Calculations on the (100) surface of K6Mg3As4S12 (I-43d) with r²SCAN (remark: perhaps lowered by a distortion) yield a surface energy of 0.25 J/m2.